Computed values

- Sc3ZrN4 in Pm-3m, spin-orbit: if heavy: isotropic Eliashberg theory in r2SCAN superconducting temperature by isotropic Eliashberg theory 0.0 K